First-principles data

Cu2BS3 in Cc by DFT (r2SCAN) -> vibrational Helmholtz energy A_vib at 50 K 54 meV atom⁻¹, vibrational Helmholtz energy A_vib at 100 K 52 meV atom⁻¹, vibrational Helmholtz energy A_vib at 200 K 40 meV atom⁻¹, vibrational Helmholtz energy A_vib at 298 K 20 meV atom⁻¹, vibrational Helmholtz energy A_vib at 600 K -81 meV atom⁻¹, vibrational Helmholtz energy A_vib at 1000 K -271 meV atom⁻¹
Pd2AgAu8 in #12 by DFT (r2SCAN) -> elastic stiffness C11 205 GPa, elastic stiffness C12 140 GPa, elastic stiffness C13 120 GPa, elastic stiffness C22 181 GPa, elastic stiffness C23 139 GPa, elastic stiffness C33 203 GPa
ZnTa2(P2O7)3 in #14 by DFT (r2SCAN) -> magnitude of the Ta quadrupole coupling constant 398 MHz, frequency of the uppermost Ta NQR line 79.8 MHz
Ga7Re(BF4)8 in #1 by DFT (r2SCAN) -> E_form -2.50 eV atom⁻¹